Within r²SCAN+U with independent particles and r²SCAN+U's gap, at long wavelengths, olivine magnesium manganese orthosilicate is found to have a long-wavelength birefringence in the independent-particle approximation of 0.005 and a long-wavelength refractive index (IPA) of 1.74.
amorphous Si$_{36}$N$_{34}$H$_{30}$ (2.530 g/cc) was studied in r²SCAN with HSE06's shift (remark: a learned potential made the glass; this method failed a lab check: refractive index), where its n at 633 nm equals 2.200.
Within r2SCAN meta-GGA, Sc$_{3}$Zr$_{3}$CuTe$_{2}$ in P$\bar{6}$2m, #189 is found to have an average interband dielectric loss factor ε″ over the 800–2500 nm band of 29.
Within r2SCAN meta-GGA, WPd$_{9}$Zn$_{2}$ in P4/mmm, #123 is found to have an ε$_{2}$^inter(0.5 eV) of 68, an ε$_{2}$^inter(0.75 eV) of 56, an ε$_{2}$^inter(1 eV) of 48, an ε$_{2}$^inter(1.25 eV) of 42, an ε$_{2}$^inter(1.5 eV) of 45 and an ε$_{2}$^inter(2 eV) of 30.
scheelite-type hafnium germanate ([100] axis strained uniaxially by +1.2%) was studied in DFT-LDA, where its calculated smallest valence-to-conduction band gap at the same k-point equals 4.139 eV.
Within r²SCAN+U and HSE06, Cr$_{2}$ReO$_{6}$ in P4$_{2}$/mnm, #136 is found to have an ε(0) of 16.
NaSmS$_{2}$ in R$\bar{3}$m, #166 (T/K = 600) was studied in r2SCAN meta-GGA, where its κ$_{ph}$ ∥ a equals 2.1 W m⁻¹ K⁻¹, its phonon thermal conductivity along b equals 2.1 W m⁻¹ K⁻¹ and its lattice thermal conductivity along the c axis equals 0.92 W m⁻¹ K⁻¹.
Ti$_{2}$VIn in P4/mmm, #123 was studied in r2SCAN meta-GGA, where its shear modulus of elasticity equals 46 GPa.
Nb on Pb's site in Pb2NbO2(SeO3)2Cl in P21 (site 2a at 0.31 0.45 0.52) was studied in r²SCAN with HSE06 band edges (remark: further charges may be stable), where its (+/2+) thermodynamic transition level above the valence band edge equals 2.62 eV.
Within HSE06 hybrid DFT, YCrS$_{3}$ in Pnma, #62 is found to have a calculated lowest direct bandgap of 1.16 eV.
La$_{3}$Au$_{3}$Si$_{2}$ in Cmcm, #63 was studied in r2SCAN meta-GGA, where its average interband dielectric loss factor ε″ over the 800–2500 nm band equals 31.
P63/mmc TaS2(0001) on Pm-3m BaSnO3(110), fit 2 was studied in r²SCAN+rVV10 (remark: this method failed a lab check: work of separation), where its ideal work of separation (W$_{sep}$) equals 0.558 J m⁻².
Within r²SCAN+SOC, BaYCuTe3 in Cmcm (remark: The undoped crystal's own electrons and holes change the coefficient by 10 μV/K or more up to 10¹⁸ per cm³ at 600 K and up to 10¹⁹ at 900 K, and the second set's often at heavier doping and lower temperature too. Those values hang on the gap, and on giving electrons and holes the same relaxation time. r2SCAN usually makes a gap too narrow. HSE06 gives these bands a gap of 0.90 eV) is found to have a relaxation-time-normalized electrical conductivity of the undoped crystal at 300 K of 1.3e-05 ×10¹⁸ per Ω m s, a relaxation-time-normalized electrical conductivity of the undoped crystal at 600 K of 0.010 ×10¹⁸ per Ω m s and a relaxation-time-normalized electrical conductivity of the undoped crystal at 900 K of 0.13 ×10¹⁸ per Ω m s.
Within HSE06 hybrid DFT, Sr2TiPbO6 in Fm-3m (remark: doubtful: it includes the strain energy of another functional's geometry) is found to have an E$_{f}$ of -2.4 eV per atom.
tungstia (WO$_{3}$) in P$\bar{4}$2$_{1}$m, #113 ([001] axis strained uniaxially by -2.4%) was studied in DFT (PBEsol), where its total energy per atom referenced to zero strain equals 3.445 meV/atom and its uniaxial stress (tension positive) equals -0.024 GPa.
Within r²SCAN+rVV10 with HSE06 band edges, Pd$_{2}$Si (10$\bar{1}$0) (P$\bar{6}$2m) on top of SiC$_{2}$N$_{4}$ (100) (Pn$\bar{3}$m) (remark: this method failed a lab check: a barrier's change between two metals on one substrate) is found to have a Φ$_{Bn}$ of 3.21 eV and a Φ$_{Bp}$ of 2.35 eV.
arsenic dioxide (AsO$_{2}$) in Pnma, #62 was studied in r²SCAN+rVV10 and r²SCAN, where its electron polaron coupling constant α equals 2.87, its electron-polaron binding energy E$_{b}$ equals 171 meV, its electron-polaron mass m$_{pol}$ equals 2.0 m_0, its Frohlich coupling strength for holes equals 6.92 and its average ħω_LO equals 57 meV.
MgSiAsP in I2$_{1}$2$_{1}$2$_{1}$, #24 was studied in r²SCAN, of the electrons alone, at long wavelengths, where its birefringence magnitude equals 0.064 and its index of refraction (n) equals 2.861.
Within r2SCAN meta-GGA, Y4C5 in Pbam is found to have an unscreened Drude plasma frequency ħω_p of 3.30 eV, a lowest principal unscreened plasma frequency of 2.60 eV, a ħω of the lowest plasmon of 12.66 eV, an absorptance averaged over the solar spectrum in the opaque limit of 59 %, a daylight transmission at 10 nm thickness of 52 % and a hyperbolic bandwidth of 0.00 eV.
Within r2SCAN meta-GGA, the (001) facet of CuMnS$_{2}$ in I$\bar{4}$2d, #122 is found to have an E$_{surf}$ of 0.9 J m⁻².
The (110) facet of Ta$_{3}$MnRu$_{2}$ in P4/mmm, #123 (thickness t = 8.6 Å) was studied in HSE06 hybrid DFT, where its near-Fermi-level density of states (DOS, window half-width ≈ 0.2 eV) equals 0.506 states/eV per atom.
MnGa (001) (P4/mmm) grown on Sm$_{2}$O$_{2}$S (0001) (P$\bar{3}$m1), coincidence cell 2 was studied in r²SCAN+rVV10 (remark: this method failed a lab check: work of separation), where its ideal work of separation (W$_{sep}$) equals 1.18 J m⁻².
LaMgCoAl$_{2}$ in P4/mmm, #123 was studied in r2SCAN meta-GGA, where its V/N equals 20 Å3/atom.
Within r2SCAN meta-GGA, Sr$_{3}$Zn$_{4}$Al$_{2}$ in C2/m, #12 is found to have a compression modulus of 39 GPa.